Li2SrSiO4 (P3121) was studied in r²SCAN, where its compression modulus equals 96 GPa.
Within r²SCAN, CaYIrPd (F-43m) is found to have a reflectivity at 450 nm of 47 %, a reflectivity at 550 nm of 61 %, a reflectivity at 633 nm of 66 % and a reflectivity at 650 nm of 66 %.
Within GGA-PBEsol, Cl_As in NiAs-type AlAs (P63/mmc) (1 out of 18) is found to have a DOS within ~0.4 eV of E_F of 0.172 states/eV per atom.
Within r²SCAN, Sc4NiGe8 (Pmm2) is found to have a Sc 3d orbital occupancy per atom of 1.9, a normalized first moment of the occupied Sc 3d projected density of states about E_F of -2.08 eV, a Ni 3d orbital occupancy per atom of 8.9, a normalized first moment of the occupied Ni 3d projected density of states about E_F of -2.62 eV, a Ge 4s orbital occupancy per atom of 1.4 and a normalized first moment of the occupied Ge 4s projected density of states about E_F of -8.65 eV.
Ca5Cu2Ag (I4/mcm) was studied in r²SCAN, where its number of electrons per f.u. not assigned to any atom equals 0.03.
Within r²SCAN+U, Li8CoO6 (P63cm) is found to have a density-of-states mass of conduction electrons of 22 mₑ, a conduction-band effective DOS at room temperature of 2.6e+21 cm⁻³, an energy of the next same-spin conduction band above the lowest conduction band of 0.00 eV, an energy separation to the opposite-spin conduction band minimum of 3.71 eV, a hole effective mass of 5.6 mₑ and a m_h* (DOS) of 7.3 mₑ.
Within r²SCAN, a (101)-oriented surface of Rh2TiAl (I4/mmm) (top layer Ti, then Rh and, on the other side, top layer Rh, then Al) is found to have a γ_avg of 2.42 J/m² and a mean tensile surface stress averaged over in-plane directions of 2.4 N/m.
a body-centered cubic W(100) contact to Te(10-10) was studied in r²SCAN+rVV10 with HSE06 band edges (remark: this method failed a lab check: a barrier's change between two metals on one substrate), where its Schottky barrier height for electrons equals 0.31 eV and its Schottky barrier height for holes equals 0.10 eV.
zinc-blende GaSb (F-43m) (+3.6% shear strain between [001] and [110]) was studied in rev-vdW-DF2, where its min. optical phonon freq. at Γ (imag. as negative) equals 209.3 1/cm.
BaNd2ZnS5 (I4/mcm) (temp. 300 K) was studied in r²SCAN, where its phonon frequency below which 50% of the heat is carried equals 40 1/cm and its phonon frequency below which 90% of the heat is carried equals 127 1/cm.
Within r²SCAN, BaSrBr2F2 (P4mm) is found to have a ΔE_hull of 14 meV/atom, a crystal binding energy relative to isolated atoms of 4.78 eV/atom and a crystallographic density D_x of 4.93 g/cc.
In8NP7 (P-4m2) was studied in PET-OMat-S (machine-learned potential) (remark: without LO-TO splitting), where its ω_max(Γ) equals 424 1/cm.